Calculations on Zn4SSe2Te (I-42m) with PBEsol yield a cell volume of 364.4 Å³ and a number of atoms in the cell of 16.
With r2SCAN, we obtain for OTi₄ (Pm3̄m, no. 221) a unit cell volume (Z = 1) of 71.33 Å³.
Calculations on Ag₂CuHf₈Ni (I4/mmm, no. 139) with SevenNet-l3i5 (machine-learned potential) yield a unit cell volume of 468.7 Å³ and a number of formula units Z of 2.
With r2SCAN, we obtain for CrMoRh₂ (I4/mmm, no. 139) a unit cell volume of 111.4 Å³ and a number of atoms in the cell of 8.
Calculations on Mg₂SeTe (P3m1, no. 156) with HSE06 yield a unit-cell volume of 119.1 Å³ and a number of formula units Z of 1.
Calculations on CsSe₂Ti (C2/c, no. 15) with HSE06 yield a conventional cell volume (16 atoms) of 586.4 Å³ and a volume per atom of 36.65 Å³.
With PBEsol, we obtain for GaSiSr (P6̄m2, no. 187) a volume of the unit cell (3 atoms) of 69.54 Å³ and a volume per atom of 23.18 Å³.
With HSEsol, we obtain for HfNi₂Si₂ (Fmmm, no. 69) a unit-cell volume (20 atoms) of 261.5 Å³ and a volume per atom of 13.07 Å³.